crystal, space group, theory, "N_v*K* (holes, G_0W_0)", G0W0 hole effective mass along the lightest direction [mₑ], "m_h* (G0W0, heaviest direction) [mₑ]", assured hole complexity factor (G0W0), assured hole density-of-states effective mass (G0W0) [mₑ]
ZnGaSbTe, R3m, G0W0 from r2SCAN, 1.1, 0.21, 0.72, 1.1, 0.30